Compound, Symmetry, expt., Theory, Result
LaRh₃B, Pm-3m, -, r2SCAN, μ0M 0.083 T; spin polarization of the density of states at the Fermi level -30 %
Sr₅Pb₃F, I4/mcm, -, r2SCAN, μ0M 0.033 T; spin polarization of the density of states at the Fermi level -47 %
Ti3Co2Rh, P4/mmm, -, r2SCAN, μ0M 0.35 T; spin polarization of the density of states at the Fermi level 52 %
MoPt12Zn3, P4/mmm, -, r2SCAN, μ0M 0.027 T; spin polarization of the density of states at the Fermi level 7 %
Ca₄Mn₃TiO₁₀, P1, -, r2SCAN+U, μ0M 0.40 T; spin polarization of the density of states at the Fermi level 100 %
Cs₁₂O₃Cl₅, P-62m, -, r2SCAN+rVV10, μ0M 0.012 T; spin polarization of the density of states at the Fermi level 53 %
CoNi₂Pd₃, Pmmn, -, r2SCAN, μ0M 0.69 T; spin polarization of the density of states at the Fermi level -61 %
Cs₆Mn₃Cl₁₄, P3, -, r2SCAN+U+rVV10, μ0M 0.19 T
Eu₂VMoO₈, I-4, -, r2SCAN, μ0M 0.96 T; spin polarization of the density of states at the Fermi level 100 %
FeNi7Pd2, P2/m, -, r2SCAN, μ0M 0.87 T; spin polarization of the density of states at the Fermi level -70 %
Cu6InO8Cl, Fm-3m, -, r2SCAN, μ0M 0.12 T; spin polarization of the density of states at the Fermi level 90 %
CaV₄O₈, C2/m, -, r2SCAN+U, μ0M 0.42 T
ZnGaF₆, R-3, -, r2SCAN, μ0M 0.13 T
Ti₂CrIr, P4/mmm, -, r2SCAN, μ0M 0.17 T; spin polarization of the density of states at the Fermi level -66 %
C10H12Cl4MnN2, P-1, -, r2SCAN+rVV10, μ0M 0.16 T
AcPuTe₂, R-3m, -, r2SCAN+rVV10, μ0M 0.50 T; spin polarization of the density of states at the Fermi level 36 %
RbBiNiCl₆, P312, -, r2SCAN+U+rVV10, μ0M 0.085 T
Mn₂Se₂S, R-3m, -, r2SCAN+rVV10, μ0M 0.95 T; spin polarization of the density of states at the Fermi level 100 %
Fe6Si5, C2/m, -, r2SCAN, μ0M 0.98 T; spin polarization of the density of states at the Fermi level -27 %
V₆O₇F₅, C2, -, r2SCAN+U, μ0M 0.66 T; spin polarization of the density of states at the Fermi level 100 %
LaAgCu2F8, I-4, -, r2SCAN, μ0M 0.14 T
NaLiMnCl₆, P312, -, r2SCAN+U, μ0M 0.17 T
LiBaNiF₆, Cc, -, r2SCAN+U, μ0M 0.090 T
AgMnTe₂, Ibam, -, r2SCAN+rVV10, μ0M 0.42 T; spin polarization of the density of states at the Fermi level 100 %
Ni(O₂)F, C222₁, -, r2SCAN+U, μ0M 0.29 T; spin polarization of the density of states at the Fermi level 100 %
Fe₂Pd₈Ag, C2/m, -, r2SCAN, μ0M 0.65 T; spin polarization of the density of states at the Fermi level -65 %
Sr6PS4, Cmcm, -, r2SCAN+rVV10, μ0M 0.036 T; spin polarization of the density of states at the Fermi level 19 %
Na₃ReBr₂Cl₆, C2/m, -, r2SCAN+rVV10, μ0M 0.075 T; spin polarization of the density of states at the Fermi level 100 %
PaHBr₂, P6₃/mmc, -, r2SCAN+rVV10, μ0M 0.25 T; spin polarization of the density of states at the Fermi level 100 %
LaCoO3, Pnma, "LaCoO3 (phase not stated): saturation moment per atom 0.12 μB (10 K, tensile-strained epitaxial film on LSAT(110), magnetization curve)", r2SCAN+U, μ0M 0.40 T
CaMn6Ge6, P6/mmm, -, r2SCAN, μ0M 0.84 T; spin polarization of the density of states at the Fermi level -55 %
HfTa2Ru3, Cmmm, -, r2SCAN, μ0M 0.11 T; spin polarization of the density of states at the Fermi level 62 %